r2SCAN gives orthorhombic YScAu6 in Pmm2 a width of hyperbolic range of 0.00 eV and a mean interband ε2 from 800 to 2500 nm of 40.
HSE06 predicts that orthorhombic YRhO3(0 0 1) surface in Pnma (terminated by 2 O, with O beneath, from the bulk band edges) has a surface ionization energy of 5.76 eV.
r2SCAN+D4 gives chalcopyrite zinc germanium arsenide a bulk modulus of 72 GPa.
r2SCAN with HSE06 band edges gives Sc vacancy in Bi3ScO6 in R-3 (site 3a at 0 0 0, in the growth that favours it most) a formation energy with Fermi level in mid gap of -0.47 eV.